Computed values

InMgSrZn [R3m, No. 160]; PBEsol; cell volume (hexagonal axes): 321.4 Å³; number of atoms in the cell: 12
AuBiLi2 [Fm-3m, No. 225]; r2SCAN; volume of the unit cell: 288.8 Å³; number of atoms in the cell: 16
AlInS3 [R3c, No. 161]; MACE-MPA-0 (machine-learned potential); volume of the conventional unit cell (hexagonal axes, 30 atoms): 595.3 Å³
MgRhZn6 [P6/mmm, No. 191]; r2SCAN; cell volume V (Z = 1): 118.4 Å³